{"formula": "Cs₄GeBr₆", "sg": "R-3c", "xc": "r2SCAN+rVV10", "germanium electric field gradient (V_zz) [×10²¹ V/m²]": -0.24, "EFG asymmetry (Ge)": 0.00, "magnitude of the Ge quadrupole coupling constant [MHz]": 1.14, "highest Ge NQR frequency [MHz]": 0.190, "bromine electric field gradient (V_zz) [×10²¹ V/m²]": 14.9, "EFG asymmetry (Br)": 0.14}
{"formula": "Y3InC", "sg": "Pm-3m", "xc": "DFT-r2SCAN", "yttrium electric field gradient (V_zz) [×10²¹ V/m²]": -21.8, "EFG asymmetry (Y)": 0.00, "indium electric field gradient (V_zz) [×10²¹ V/m²]": 0.00, "carbon electric field gradient (V_zz) [×10²¹ V/m²]": 0.00}
{"formula": "Cs2Tl3Cl5", "sg": "C2/m", "xc": "r2SCAN+rVV10", "cesium electric field gradient (V_zz) [×10²¹ V/m²]": -1.00, "EFG asymmetry (Cs)": 0.97, "magnitude of the Cs quadrupole coupling constant [MHz]": 0.083, "highest Cs NQR frequency [MHz]": 0.016}
{"formula": "shandite-type Co₃InSnS₂", "xc": "DFT-r2SCAN", "cobalt electric field gradient (V_zz) [×10²¹ V/m²]": 3.31, "EFG asymmetry (Co)": 0.32, "magnitude of the Co quadrupole coupling constant [MHz]": 33.6, "highest Co NQR frequency [MHz]": 7.12, "indium electric field gradient (V_zz) [×10²¹ V/m²]": -27.1, "EFG asymmetry (In)": 0.00}
{"formula": "TlAl(SO4)2", "sg": "P-3m1", "xc": "DFT-r2SCAN", "thallium electric field gradient (V_zz) [×10²¹ V/m²]": 4.23, "EFG asymmetry (Tl)": 0.00, "aluminum electric field gradient (V_zz) [×10²¹ V/m²]": 0.36, "EFG asymmetry (Al)": 0.00, "magnitude of the Al quadrupole coupling constant [MHz]": 1.28, "highest Al NQR frequency [MHz]": 0.383}
{"formula": "Ce3BiO4Cl4", "sg": "Pmm2", "xc": "r2SCAN+U", "bismuth electric field gradient (V_zz) [×10²¹ V/m²]": -16.6, "EFG asymmetry (Bi)": 0.73, "magnitude of the Bi quadrupole coupling constant [MHz]": 169, "highest Bi NQR frequency [MHz]": 26.9}
{"formula": "RbAgPtCl6", "sg": "P312", "xc": "r2SCAN+rVV10", "rubidium electric field gradient (V_zz) [×10²¹ V/m²]": -2.58, "EFG asymmetry (Rb)": 0.00, "magnitude of the Rb quadrupole coupling constant [MHz]": 8.31, "highest Rb NQR frequency [MHz]": 4.16, "silver electric field gradient (V_zz) [×10²¹ V/m²]": 4.00, "EFG asymmetry (Ag)": 0.00}
{"formula": "HgCdGeSe₄", "sg": "I-4", "xc": "r2SCAN+rVV10", "selenium electric field gradient (V_zz) [×10²¹ V/m²]": 25.1, "EFG asymmetry (Se)": 0.59}
{"formula": "Hf6Rh7Ga16", "sg": "Fm-3m", "xc": "DFT-r2SCAN", "hafnium electric field gradient (V_zz) [×10²¹ V/m²]": 19.1, "EFG asymmetry (Hf)": 0.00, "magnitude of the Hf quadrupole coupling constant [MHz]": 1558, "highest Hf NQR frequency [MHz]": 334}
{"formula": "LiSr2InGe2", "sg": "Pnma", "xc": "DFT-r2SCAN", "lithium electric field gradient (V_zz) [×10²¹ V/m²]": -0.01, "indium electric field gradient (V_zz) [×10²¹ V/m²]": -1.08, "EFG asymmetry (In)": 0.52, "magnitude of the In quadrupole coupling constant [MHz]": 20.1, "highest In NQR frequency [MHz]": 3.28}
{"formula": "TiMnRhAl", "sg": "I-4m2", "xc": "DFT-r2SCAN", "titanium electric field gradient (V_zz) [×10²¹ V/m²]": -0.57, "EFG asymmetry (Ti)": 0.69, "magnitude of the Ti quadrupole coupling constant [MHz]": 3.38, "highest Ti NQR frequency [MHz]": 0.688, "manganese electric field gradient (V_zz) [×10²¹ V/m²]": 0.29, "EFG asymmetry (Mn)": 0.00}
{"formula": "LaCoC", "sg": "P21/c", "xc": "DFT-r2SCAN", "lanthanum electric field gradient (V_zz) [×10²¹ V/m²]": -5.95, "EFG asymmetry (La)": 0.47, "magnitude of the La quadrupole coupling constant [MHz]": 29.6, "highest La NQR frequency [MHz]": 6.21, "cobalt electric field gradient (V_zz) [×10²¹ V/m²]": 8.56, "EFG asymmetry (Co)": 0.12}